Calculated properties

tetragonal TaZn (P4/mmm) / optB88-vdW / unit cell volume (2 atoms) 32.16 Å³
Y9Mg4Ru (P63/mmc) / r²SCAN / unit cell volume (Z = 2) 799.4 Å³ / volume per atom 28.55 Å³
ThCr2Si2-type SrPd₂Sb₂ (I4/mmm) / r²SCAN / unit cell volume 237.9 Å³ / number of atoms in the cell 10
CSi2O6 (C222) / GGA-PBE / unit cell volume 212.8 Å³ / number of atoms in the cell 18
orthorhombic Cu₆Zn₅ (Immm) / r²SCAN / unit cell volume 281.2 Å³ / number of formula units Z 2
trigonal Hf₂Sn₃S₂Se₈ (P3m1) / SevenNet-l3i5+D3(BJ) (machine-learned potential) / unit cell volume 373.6 Å³ / number of atoms in the cell 15
tetragonal Mo₂Ge (I4/mmm) / rVV10 / unit cell volume 94.70 Å³ / number of atoms in the cell 6
orthorhombic TiPd₈Al₂ (Immm) / r²SCAN / unit cell volume (22 atoms) 329.1 Å³
tetragonal CuMg₂GaS₄ (I4̄) / r2SCAN+rVV10 / unit cell volume (Z = 2) 326.1 Å³ / volume per atom 20.38 Å³
cubic MnCo₃ (Pm3̄m) / GGA-PBE (remark: doubtful) / unit cell volume 41.47 Å³ / number of formula units Z 1
B1 CaPo / r2SCAN+rVV10 / unit cell volume (8 atoms) 274.9 Å³
ordered Hf₀.₅Zr₀.₅O₂ (Cmmm) / GGA-PBEsol / unit cell volume (12 atoms) 150.4 Å³
monoclinic NaSb₂ (C2/m) / GGA-PBE / unit cell volume (12 atoms) 400.8 Å³
YCrO3 (Pnma) / GGA-PBE (remark: not the ground state) / unit cell volume (20 atoms) 223.2 Å³
monoclinic Mo₂TiN₃ (P2/m) / PET-OMAD-S (machine-learned potential) / unit cell volume 116.3 Å³ / number of atoms in the cell 12 / volume per atom 9.693 Å³
Li9NS3 (Pm-3m) / r²SCAN / unit cell volume 165.0 Å³ / number of atoms in the cell 13
K2S (P63/mmc) / HSEsol / unit cell volume (Z = 2) 165.7 Å³
monoclinic Pt₂AuAg (P2/m) / GGA-PBEsol / unit cell volume (Z = 1) 62.94 Å³ / volume per atom 15.73 Å³
TaNb2Mo3Co7 (R3m) / GGA-PBEsol / unit cell volume (hexagonal axes) 495.8 Å³ / number of formula units Z 3 / volume per atom 12.71 Å³
monoclinic EuSO₄ (P2₁/m) / r²SCAN / unit cell volume 155.4 Å³ / number of atoms in the cell 12 / volume per atom 12.95 Å³
gamma-Ti₃O₅ / MACE-MPA-0 (machine-learned potential) / unit cell volume (32 atoms) 347.1 Å³
orthorhombic Zr₂ZnN (Cmcm) / PET-OMAD-S (machine-learned potential) / unit cell volume (16 atoms) 243.2 Å³
rhombohedral TiV₂TaC₄ (R3m) / r²SCAN / unit cell volume (hexagonal axes) 234.9 Å³ / number of atoms in the cell 24
orthorhombic Co₂HfSi₂ (Fmmm) / BLYP / unit cell volume 277.8 Å³ / number of atoms in the cell 20 / volume per atom 13.89 Å³